Computed values

tetragonal CoSc2Zn (P4/mmm)
functional: r2SCAN meta-GGA
nearest neighbours (Sc–Co): 2.73 Å
nearest neighbours (Sc–Zn): 2.90 Å

trigonal Bi2Hf3VZr3 (P31m)
functional: r2SCAN meta-GGA
lattice constant a: 7.813 Å
lattice constant c: 3.811 Å

orthorhombic Hg2MgTe3 (Cmc2_1), Hg vacancy
functional: r2SCAN+rVV10 with HSE06 band edges
transition level above valence band (+2/0): 0.21 eV
transition level below conduction band (+2/0): 0.92 eV
transition level above valence band (0/-2): 0.32 eV
transition level below conduction band (0/-2): 0.81 eV

orthorhombic Ga2O5Si (Pnma), pressurized to 9 GPa
functional: GGA-PBEsol
mean electron mass: 0.36 electron masses

hexagonal MoTe2(0001) with a monoclinic MgV2O6(001) overlayer, coincidence cell 2
functional: r2SCAN+rVV10 with HSE06 band edges
valence offset (film less substrate): -2.45 eV
conduction offset (film less substrate): 0.318 eV

monoclinic AsAt3Ba6Te2 (C2/m)
functional: r2SCAN+rVV10
electrons per atom (filled shells, Te 5s): 1.8
band centre from the Fermi level (filled shells, Te 5s): -11.85 eV
electrons per atom (filled shells, Te 5p): 5.4
band centre from the Fermi level (filled shells, Te 5p): -3.60 eV
electrons per atom (filled shells, At 6p): 5.7
band centre from the Fermi level (filled shells, At 6p): -5.18 eV

monoclinic Au3Fr (C2/m)
functional: r2SCAN meta-GGA
energy of formation: -0.24 eV per atom

triclinic C14H34B18CoOS4 (P1)
functional: r2SCAN+rVV10
effective density of valence states at 300 K: 2.3e+20 per cm³
distance to the next valence band of its spin: 0.79 eV
distance to the valence top of the other spin: 0.87 eV

orthorhombic Al4BaPd (Cmcm)
functional: r2SCAN meta-GGA
quadrupole coupling size (Pd): 28.7 MHz
highest NQR line (Pd): 8.60 MHz

ZrS3/WSe2 bilayer
functional: r2SCAN+rVV10 with HSE06 band edges
electron barrier from the lower sheet into the upper: -1.06 eV

BaGa2GeS6 (P1)
functional: r2SCAN meta-GGA
strongest infrared line: 316 cm-1
strongest infrared line's intensity: 363 km/mol
total infrared intensity: 3081 km/mol
highest polar longitudinal frequency: 419 cm-1

tetragonal As2Si2TaV (P4mm)
functional: PET-OMAD-S (machine-learned potential)
lowest optical phonon at the zone centre (negative if imaginary): 125.6 cm⁻¹